rigid-ion Morse (force field) run on monoclinic TiSnSi₂O₈ (Pm) finished: volume of the unit cell = 116.8 Å³, number of formula units Z = 1